Simulation summary

With r2SCAN shifted to the HSE06 gap, we obtain for La2GeMoO8 (I-4) a refractive index n (λ → ∞) of 2.05, a high-frequency relative permittivity of 4.22, a real refractive index (589 nm) of 2.11, a long-wavelength birefringence of 0.057, a double refraction for 589 nm light of 0.067 and an Abbe coefficient of 28.

Calculations on Cs₂SiH₄F₂ (C2/m, monoclinic) with r2SCAN shifted to the HSE06 gap yield a refractive index n (λ → ∞) of 1.65, a high-frequency relative permittivity of 2.73, a real refractive index (589 nm) of 1.68, a long-wavelength birefringence of 0.085, a double refraction for 589 nm light of 0.098 and an Abbe coefficient of 37.

Calculations on rubidium hydride (Pm3̄m, cubic) with r2SCAN shifted to the HSE06 gap yield a refractive index n (λ → ∞) of 1.71, a high-frequency relative permittivity of 2.91, a real refractive index (589 nm) of 1.76, an Abbe coefficient of 19, an energy at which direct absorption first reaches 1 per micrometre of 4.30 eV and a computed absorption edge offset above Eg of 0.98 eV.

With r2SCAN shifted to the HSE06 gap, we obtain for ZnBe₃Te₄ (P4̄3m, cubic) a refractive index n (λ → ∞) of 2.62, a high-frequency relative permittivity of 6.87, a real refractive index (589 nm) of 2.79, an energy at which direct absorption first reaches 1 per micrometre of 3.31 eV, a computed absorption edge offset above Eg of 0.60 eV and an energy at which direct absorption first reaches 10 per micrometre of 4.18 eV.

With r2SCAN+U shifted to the HSE06 gap, we obtain for tantalite-(Mn) (manganese tantalate) a refractive index n (λ → ∞) of 2.19, a high-frequency relative permittivity of 4.80, a real refractive index (589 nm) of 2.26, a long-wavelength birefringence of 0.056, a double refraction for 589 nm light of 0.067 and an Abbe coefficient of 21. Measurements on it find a size of the birefringence of 0.15 (manganotantalite, single crystal, at 589 nm).

With r2SCAN+rVV10 shifted to the HSE06 gap, we obtain for Cd₂AuGaTe₄ (I4̄2m, tetragonal) a refractive index n (λ → ∞) of 3.09, a high-frequency relative permittivity of 9.56, a real refractive index (589 nm) of 3.65, a long-wavelength birefringence of 0.043, a double refraction for 589 nm light of 0.158 and an energy at which direct absorption first reaches 1 per micrometre of 1.00 eV.

Calculations on AcMo(PO4)2 (P-3) with r2SCAN+U shifted to the HSE06 gap yield a refractive index n (λ → ∞) of 1.81, a high-frequency relative permittivity of 3.29, a real refractive index (589 nm) of 1.84, a long-wavelength birefringence of 0.034, a double refraction for 589 nm light of 0.036 and an Abbe coefficient of 49.

With r2SCAN+rVV10 shifted to the HSE06 gap, we obtain for Rb₄Au₂AsP (Amm2, orthorhombic) a refractive index n (λ → ∞) of 2.57, a high-frequency relative permittivity of 6.59, a real refractive index (589 nm) of 3.13, a long-wavelength birefringence of 0.512, a double refraction for 589 nm light of 0.781 and an energy at which direct absorption first reaches 1 per micrometre of 2.03 eV.

With r2SCAN+rVV10 shifted to the HSE06 gap, we obtain for C₉H₃BrOS₂ (P1̄, triclinic) a refractive index n (λ → ∞) of 2.04, a high-frequency relative permittivity of 4.14, a real refractive index (589 nm) of 2.17, a long-wavelength birefringence of 0.356, a double refraction for 589 nm light of 0.458 and an Abbe coefficient of 8.1.

With r2SCAN+rVV10 shifted to the HSE06 gap, we obtain for AgHgGaBr₄ (I4̄, tetragonal) a refractive index n (λ → ∞) of 2.18, a high-frequency relative permittivity of 4.77, a real refractive index (589 nm) of 2.32, a long-wavelength birefringence of 0.172, a double refraction for 589 nm light of 0.285 and an energy at which direct absorption first reaches 1 per micrometre of 2.91 eV.

Calculations on C₄H₁₆Cl₄CuN₆ (C2/c, monoclinic) with r2SCAN+rVV10 shifted to the HSE06 gap yield a refractive index n (λ → ∞) of 1.68, a high-frequency relative permittivity of 2.81, a real refractive index (589 nm) of 1.72, a long-wavelength birefringence of 0.141, a double refraction for 589 nm light of 0.187 and an Abbe coefficient of 13.

Calculations on half-Heusler ScPdBi (F-43m) with r2SCAN shifted to the HSE06 gap yield a refractive index n (λ → ∞) of 4.67, a high-frequency relative permittivity of 21.9, a real refractive index (589 nm) of 4.46, an energy at which direct absorption first reaches 1 per micrometre of 0.59 eV, a computed absorption edge offset above Eg of 0.24 eV and an energy at which direct absorption first reaches 10 per micrometre of 1.01 eV.

Calculations on ZnRhPuO₆ (P3̄1c, trigonal) with r2SCAN shifted to the HSE06 gap yield a refractive index n (λ → ∞) of 2.91, a high-frequency relative permittivity of 8.44, a real refractive index (589 nm) of 3.49, a long-wavelength birefringence of 0.591, a double refraction for 589 nm light of 0.640 and an energy at which direct absorption first reaches 1 per micrometre of 1.82 eV.

With r2SCAN+rVV10 shifted to the HSE06 gap, we obtain for C4H2CdN2O2 (C2/c) a refractive index n (λ → ∞) of 1.92, a high-frequency relative permittivity of 3.70, a real refractive index (589 nm) of 2.00, a long-wavelength birefringence of 0.487, a double refraction for 589 nm light of 0.542 and an Abbe coefficient of 15.

Calculations on calcium hafnate (Imma, orthorhombic) with r2SCAN shifted to the HSE06 gap yield a refractive index n (λ → ∞) of 1.95, a high-frequency relative permittivity of 3.82, a real refractive index (589 nm) of 1.99, a long-wavelength birefringence of 0.019, a double refraction for 589 nm light of 0.019 and an Abbe coefficient of 44.

Calculations on Ag₂In₂TeS₃ (C2, monoclinic) with r2SCAN+rVV10 shifted to the HSE06 gap yield a refractive index n (λ → ∞) of 2.63, a high-frequency relative permittivity of 6.93, a real refractive index (589 nm) of 2.86, a long-wavelength birefringence of 0.052, a double refraction for 589 nm light of 0.108 and an energy at which direct absorption first reaches 1 per micrometre of 1.43 eV.

Calculations on LiTl3Te2S6 (C2/m) with r2SCAN shifted to the HSE06 gap+SOC yield a refractive index n (λ → ∞) of 4.19, a high-frequency relative permittivity of 17.5, a real refractive index (589 nm) of 4.85, a long-wavelength birefringence of 0.367, a double refraction for 589 nm light of 0.350 and an energy at which direct absorption first reaches 1 per micrometre of 0.89 eV.

With r2SCAN shifted to the HSE06 gap+SOC, we obtain for BiCu2InSe4 (I-42m) a refractive index n (λ → ∞) of 3.30, a high-frequency relative permittivity of 10.9, a real refractive index (589 nm) of 3.37, a long-wavelength birefringence of 0.096, a double refraction for 589 nm light of 0.651 and an energy at which direct absorption first reaches 1 per micrometre of 1.25 eV.

Calculations on KInGeO₄ (P2₁/m, monoclinic) with r2SCAN shifted to the HSE06 gap yield a refractive index n (λ → ∞) of 1.73, a high-frequency relative permittivity of 3.01, a real refractive index (589 nm) of 1.76, a long-wavelength birefringence of 0.079, a double refraction for 589 nm light of 0.085 and an Abbe coefficient of 32.

Calculations on vanadium dioxide (P1, triclinic) with r2SCAN+U shifted to the HSE06 gap yield a refractive index n (λ → ∞) of 2.79, a high-frequency relative permittivity of 7.76, a real refractive index (589 nm) of 3.47, a long-wavelength birefringence of 0.128, a double refraction for 589 nm light of 0.437 and an energy at which direct absorption first reaches 1 per micrometre of 1.94 eV. In the lab, VO2 (P21/c) shows a refractive index of 2.76 (at 3400 nm) and an electronic permittivity of 9.7.

With r2SCAN+rVV10 shifted to the HSE06 gap, we obtain for IrSe2F (R3m) a refractive index n (λ → ∞) of 2.97, a high-frequency relative permittivity of 8.84, a real refractive index (589 nm) of 3.48, a long-wavelength birefringence of 0.681, a double refraction for 589 nm light of 1.064 and an energy at which direct absorption first reaches 1 per micrometre of 2.46 eV.

Calculations on Mg₂Ni₃O₈ (P6₃mc, hexagonal) with r2SCAN+U shifted to the HSE06 gap yield a refractive index n (λ → ∞) of 2.63, a high-frequency relative permittivity of 6.90, a real refractive index (589 nm) of 3.01, a long-wavelength birefringence of 0.234, a double refraction for 589 nm light of 0.242 and an energy at which direct absorption first reaches 1 per micrometre of 2.29 eV.

With r2SCAN shifted to the HSE06 gap+SOC, we obtain for Bi2GeO5 (C2/c) a refractive index n (λ → ∞) of 2.21, a high-frequency relative permittivity of 4.88, a real refractive index (589 nm) of 2.31, a long-wavelength birefringence of 0.039, a double refraction for 589 nm light of 0.056 and an Abbe coefficient of 15.

With r2SCAN+rVV10 shifted to the HSE06 gap, we obtain for C₈H₆Br₂HgN₄ (P2₁/c, monoclinic) a refractive index n (λ → ∞) of 1.92, a high-frequency relative permittivity of 3.69, a real refractive index (589 nm) of 1.99, a long-wavelength birefringence of 0.279, a double refraction for 589 nm light of 0.337 and an Abbe coefficient of 16.